Crystal & Symmetry & Theory & Remark & Result \\
\hline
Sc$_{2}$Mn$_{3}$Ru & P6$_{3}$/mmc & r²SCAN & - & conventional cell volume (12 atoms) 195.2 Å³; volume per atom 16.27 Å³ \\
YZn$_{6}$Sb & P4/mmm & optPBE-vdW & - & conventional cell volume (Z = 1) 159.4 Å³; volume per atom 19.93 Å³ \\
n = 2 Ruddlesden–Popper Sr$_{3}$Ti$_{2}$O$_{7}$ & - & r²SCAN & - & conventional cell volume (Z = 2) 310.3 Å³ \\
Mn$_{6}$AlGa$_{2}$Si$_{3}$ & Immm & r²SCAN & doubtful & conventional cell volume (Z = 2) 299.0 Å³ \\
KPt$_{2}$P & P4/nmm & r²SCAN & - & conventional cell volume (8 atoms) 182.9 Å³ \\
GeNb$_{3}$S$_{6}$ & P6$_{3}$/mcm & r²SCAN+rVV10 & - & conventional cell volume 389.6 Å³; number of atoms in the cell 20 \\
NdZnSbO & P4/nmm & HSE06 & - & conventional cell volume (Z = 2) 167.0 Å³ \\
BiTaN$_{2}$Cl$_{2}$ & Cmmm & PBE & - & conventional cell volume (12 atoms) 230.7 Å³ \\